First-principles data

Q: What does r²SCAN give for CaHf(AsO4)2 [I-4m2]?
A: The K/G is 2.21, the longitudinal sound velocity is 6.62 km s⁻¹, the transverse speed of sound is 3.52 km s⁻¹, the average speed of sound is 3.93 km s⁻¹, the TD is 508 K and the minimum lattice thermal conductivity κ_min is 1.4 W m-1 K-1.

Q: What does HSE06 + spin-orbit coupling give for p-type transport in antiperovskite SnBa3O [Pm-3m, cubic]?
A: The (S²σ/τ)_max at T = 600 K subject to abs(S) ≥ 100 μV/K is 10 ×10¹⁰ W/(m K² s) and the (S²σ/τ)_max at T = 900 K subject to abs(S) ≥ 100 μV/K is 19 ×10¹⁰ W/(m K² s).

Q: What does r²SCAN give for TaNb3Mo8 [Immm]?
A: The real relative permittivity (n² − k²) at 633 nm is -0.48 and the ε2 at 633 nm is 26.

Task: estimate the r2SCAN+rVV10 with HSE06 band edges result for tetragonal CuInS2(110) on a tetragonal Ga2AsP(100) [zincblende (110)] substrate (remark: not checked against measurements).
Answer: valence-band edge of CuInS2 above that of Ga2AsP -0.38 eV and conduction-band edge of CuInS2 above that of Ga2AsP -0.96 eV